We ran AM05 on ordered Cd0.4Hg0.6S0.2Te0.8 (space group R3m) and found that its unit cell volume (hexagonal axes) is 989.6 Å³ and its number of atoms in the cell is 30.

When Ga2GeTe (space group Pmc21) is calculated with r2SCAN+rVV10, the unit cell volume (8 atoms) is 209.0 Å³.

We ran Stillinger-Weber (force field) on ordered Cd0.4Hg0.6Se0.4Te0.5S0.1 (space group Pm) and found that its cell volume is 608.4 Å³, its number of atoms in the cell is 20 and its volume per atom is 30.42 Å³.

We ran PET-OMat-S (machine-learned potential) on ZnKSb (space group F-43m) and found that its cell volume is 347.6 Å³, its number of formula units Z is 4 and its volume per atom is 28.97 Å³.

When NiMgSb (space group Pnma) is calculated with GGA-PBE, the unit cell volume (Z = 4) is 224.0 Å³.

When CuAgCo4 (space group Amm2) is calculated with HSE, the unit cell volume is 159.7 Å³ and the number of atoms in the cell is 12.

We ran r²SCAN on Fe8Ti3Hf2Sb3 (space group Pm-3m) and found that its cell volume is 230.7 Å³ and its number of atoms in the cell is 16.

When GeSi7 (space group P-43m) is calculated with GGA-PBE, the cell volume is 166.4 Å³, the number of formula units Z is 1 and the volume per atom is 20.80 Å³.

We ran LDA on Ag2KCl3 (space group Immm) and found that its unit cell volume is 261.1 Å³ and its number of formula units Z is 2.

We ran r²SCAN on ZnCa2Ge3 (space group P63/mmc) and found that its unit cell volume (Z = 2) is 267.0 Å³ and its volume per atom is 22.25 Å³.

We ran GGA-PBEsol on Sr3AsP (space group P3m1) and found that its cell volume (5 atoms) is 153.3 Å³.

We ran r2SCAN+D4 on Au2HgO2 (space group P41212) and found that its unit cell volume (Z = 4) is 326.2 Å³.

When lithium trihydrogen selenite (space group Pc) is calculated with AM05, the unit cell volume (24 atoms) is 268.8 Å³.

When Zn3Hg3Se5Te (space group P3m1) is calculated with r2SCAN+SOC, the unit cell volume is 321.6 Å³, the number of formula units Z is 1 and the volume per atom is 26.80 Å³.

We ran BEEF-vdW on Ru2MoNb3 (space group P4/mmm) and found that its cell volume is 98.11 Å³ and its number of atoms in the cell is 6.

When SnInCd2Pd2Li2 (space group P-4m2) is calculated with r²SCAN, the cell volume V is 138.5 Å³, the number of formula units Z is 1 and the volume per atom is 17.31 Å³.

When VAl3O6 (space group P-1) is calculated with r2SCAN+U, the unit cell volume (20 atoms) is 178.8 Å³.

When Ga3BP4 (space group Cm) is calculated with LDA, the unit cell volume (Z = 2) is 282.8 Å³ and the volume per atom is 17.68 Å³.

We ran r2SCAN+D3(BJ)-ATM on PtCuTe4 (space group P2/m) and found that its unit cell volume (6 atoms) is 146.3 Å³.

When CdPdYGe2 (space group F222) is calculated with GGA-PBEsol, the volume of the unit cell is 378.8 Å³ and the number of formula units Z is 4.

We ran HSE06+D3(BJ) on InSe3 (space group P1) and found that its volume of the conventional unit cell (Z = 2) is 218.8 Å³ and its volume per atom is 27.35 Å³.

When Fe2Cs3O4 (space group Cmcm) is calculated with PBE+U, the volume of the conventional unit cell is 805.7 Å³, the number of formula units Z is 4 and the volume per atom is 22.38 Å³.

When LiCNS (space group Pnma) is calculated with HSE, the cell volume V (16 atoms) is 247.0 Å³.

We ran r²SCAN on K2NaFeO2 (space group P4/nmm) and found that its unit cell volume is 238.3 Å³, its number of atoms in the cell is 12 and its volume per atom is 19.86 Å³.